Simulation summary

| Crystal | Symmetry | Functional | Result |
|---|---|---|---|
| SnGeSb₃O₁₀ | C2 | SevenNet-l3i5 (machine-learned potential) | cell volume 393.4 Å³; number of formula units Z 2; volume per atom 13.11 Å³ |
| Cs3BAs2 | P21/c | r2SCAN+rVV10 | cell volume 962.9 Å³; number of atoms in the cell 24; volume per atom 40.12 Å³ |